compound	symmetry	system	functional	result
hcp Fe	-	Fe 2p, reference: LaFePO, in space group 129	r2SCAN meta-GGA	Fermi-level-referenced binding energy (BE) 707.12 eV; binding energy shift ΔE_B 0.32 eV; core-level shift in the initial-state approximation 0.21 eV; final-state screening contribution to the chemical shift 0.11 eV
Ga2MgBa2As4	C2/m	-	r²SCAN+rVV10	phonon contribution to the Helmholtz free energy (T = 50 K) 24 meV atom⁻¹; phonon contribution to the Helmholtz free energy (T = 100 K) 18 meV atom⁻¹; phonon contribution to the Helmholtz free energy (T = 200 K) -6 meV atom⁻¹; phonon contribution to the Helmholtz free energy (T = 298 K) -41 meV atom⁻¹; phonon contribution to the Helmholtz free energy (T = 600 K) -194 meV atom⁻¹; phonon contribution to the Helmholtz free energy (T = 1000 K) -457 meV atom⁻¹
AuPd3Fe2	P4/mmm	-	r2SCAN meta-GGA	shear modulus μ 48.7 GPa; elastic modulus 133 GPa; ν 0.37; density 11.9 g/cm^3; bulk modulus 172 GPa; universal anisotropy factor A_U 0.73
VSr2S4	Pnn2	-	r²SCAN+rVV10	Pugh's ratio B/G 2.22; speed of sound (longitudinal) 4.39 km/s; speed of sound (transverse waves) 2.33 km/s; mean acoustic wave velocity 2.60 km/s; θ_Debye 264 K; minimum phonon thermal conductivity 0.58 W/m·K
perovskite SrIrO3	Pnma	-	r2SCAN meta-GGA	electric field gradient V_zz at Sr -4.82 ×10²¹ V/m²; Sr quadrupolar asymmetry parameter η_Q 0.96; absolute value of eQV_zz/h at the strontium nucleus 35.6 MHz; Sr NQR frequency ν_NQR (highest line) 5.46 MHz
Mo5Ti	P2/m	-	HSE06 hybrid DFT	calculated E_g 0.00 eV
Ag5In2Sn	I4/mmm	-	r2SCAN meta-GGA	absorption cross section per unit volume of a small sphere in water from 400 to 700 nm 12 μm²/μm³; absorption cross section per unit volume of a small sphere in water from 700 to 1350 nm 2.5 μm²/μm³
Cmcm YSi(001) on Fm-3m MgO(100)	-	-	r²SCAN+rVV10	shortest interatomic distance across the interface 2.41 Å; interfacial dipole shift 1.06 eV